NbCo4Pt (space group No. 216)
functional: PBEsol
formation energy from the elements: -0.2 eV/atom

ZnAuF7 (space group Imma)
functional: r2SCAN+rVV10
formation energy from the elements: -1.5 eV/atom

Pb2RuF8 (space group No. 12)
functional: r2SCAN
formation energy from the elements: -2.3 eV/atom

Y3Pd4In2 (space group C2/m)
functional: r2SCAN
formation energy from the elements: -0.8 eV/atom

ScSb3SeTe5 (space group R3m)
functional: optB88-vdW
remark: doubtful: it includes the strain energy of another functional's geometry
formation energy from the elements: -0.4 eV/atom

MnFeB2 (space group No. 11)
functional: r2SCAN
formation energy from the elements: -0.4 eV/atom

Y2Zn2AsSbO2 (space group No. 99)
functional: r2SCAN
formation energy from the elements: -2.0 eV/atom

AuGaZrO4 (space group No. 15)
functional: r2SCAN
formation energy from the elements: -2.3 eV/atom